DFT results

Nb-Cr-Mo compound Nb₂CrMo₃ (R3̄m, rhombohedral) by HSE06 → volume of the unit cell (hexagonal axes) 289.1 Å³, number of atoms in the cell 18
ScRhAu2 (I4/mmm) by r2SCAN → volume of the unit cell 133.1 Å³, number of formula units Z 2
Sr2SbI (R-3m) by SCAN+rVV10 → volume of the unit cell (hexagonal axes) 473.8 Å³, number of formula units Z 3
Hf-Fe-Co compound HfFeCo₂ (Fm3̄m, cubic) by r2SCAN → volume of the unit cell (16 atoms) 219.2 Å³
Pb₄Se₃Te (Pm3̄m, cubic) by PET-OMat-S (machine-learned potential) → volume of the unit cell 251.7 Å³, number of formula units Z 1
GeRu₂Si (P2₁, monoclinic) by r2SCAN → volume of the unit cell 109.3 Å³, number of formula units Z 2
As₂Ca₃H₂Sr (Fmmm, orthorhombic) by MACE-MPA-0 (machine-learned potential) → volume of the unit cell 737.1 Å³, number of atoms in the cell 32
baddeleyite-type O₂Ti by PET-OMat-S (machine-learned potential) → volume of the unit cell (Z = 4) 119.7 Å³